Calculated properties

Compound & Symmetry & Functional & Result \\
\hline
rhombohedral Ta₃Mo₄ & R3̄m, no. 166 & PET-OMat-S (machine-learned potential) & volume of the conventional unit cell (hexagonal axes, 21 atoms) 350.9 Å³; volume per atom 16.71 Å³ \\
SnO2 & I-42d & r²SCAN & volume of the conventional unit cell (12 atoms) 269.2 Å³ \\
orthorhombic EuPtAl₃ & Fmm2, no. 42 & MACE-MPA-0 (machine-learned potential) & volume of the conventional unit cell (20 atoms) 403.0 Å³; volume per atom 20.15 Å³ \\
cubic ZrSi₅N₈ & F4̄3m, no. 216 & GFN1-xTB (tight binding) & volume of the conventional unit cell 539.7 Å³; number of formula units Z 4 \\
tetragonal NbFePt₂ & P4/mmm, no. 123 & MS-B86bl & volume of the conventional unit cell 58.01 Å³; number of atoms in the cell 4; volume per atom 14.50 Å³ \\
cubic Zr₆RhBi & Pm3̄, no. 200 & r²SCAN & volume of the conventional unit cell (8 atoms) 171.4 Å³ \\
monoclinic Ba₂PdGa & P2₁/m, no. 11 & r²SCAN & volume of the conventional unit cell (Z = 2) 266.5 Å³; volume per atom 33.31 Å³ \\
rhombohedral MgIn₁₀Se₈S₈ & R3̄m, no. 166 & r2SCAN+rVV10 & volume of the conventional unit cell (hexagonal axes) 1988 Å³; number of formula units Z 3 \\
cubic Mn₄C & Pm3̄m, no. 221 & r²SCAN & volume of the conventional unit cell (5 atoms) 63.90 Å³ \\
Nb2SnSb3 & Fmm2 & r2SCAN+rVV10 & volume of the conventional unit cell 525.8 Å³; number of atoms in the cell 24 \\
hexagonal InGaSb & P6₃/mmc, no. 194 & SevenNet-l3i5 (machine-learned potential) & volume of the conventional unit cell 155.7 Å³; number of formula units Z 2 \\
orthorhombic La₂PdCu₃ & Pmm2, no. 25 & r²SCAN & volume of the conventional unit cell 126.9 Å³; number of formula units Z 1 \\
orthorhombic ScNiCu & Imma, no. 74 & r²SCAN & volume of the conventional unit cell 168.2 Å³; number of formula units Z 4 \\
cubic YMgAl₄ & F4̄3m, no. 216 & r²SCAN & volume of the conventional unit cell 465.5 Å³; number of formula units Z 4 \\
hexagonal VB₂ & - & PET-OMAD-S (machine-learned potential) & volume of the conventional unit cell 22.99 Å³; number of atoms in the cell 3 \\
monoclinic VPtTe₄ & P2/m, no. 10 & r2SCAN+D3(BJ) & volume of the conventional unit cell (6 atoms) 154.7 Å³; volume per atom 25.79 Å³ \\
orthorhombic BaCu₂ & Cmmm, no. 65 & SOGGA & volume of the conventional unit cell 138.9 Å³; number of formula units Z 2 \\
Ti2TaSi6 & C222 & SCAN+rVV10 & volume of the conventional unit cell (18 atoms) 252.5 Å³ \\
α-MgH₂ & P4₂/mnm, no. 136 & GGA-PBE & volume of the conventional unit cell 61.04 Å³; number of atoms in the cell 6 \\
orthorhombic Pt₃PbSn₅ & Cmce, no. 64 & r²SCAN & volume of the conventional unit cell (72 atoms) 1655 Å³ \\
Cr2Ga2Se5S & Cm & rev-vdW-DF2 & volume of the conventional unit cell 435.3 Å³; number of formula units Z 2 \\
Ca2BN2Cl & R-3m & GGA-PBEsol & volume of the conventional unit cell (hexagonal axes, 18 atoms) 308.9 Å³ \\
rhombohedral InGaS₃ & R3c, no. 161 & PET-OMat-S (machine-learned potential) & volume of the conventional unit cell (hexagonal axes, Z = 6) 624.6 Å³ \\
tetragonal Sr₂TiSnO₆ & P4/mmm, no. 123 & PET-OMat-S (machine-learned potential) & volume of the conventional unit cell (Z = 1) 131.0 Å³ \\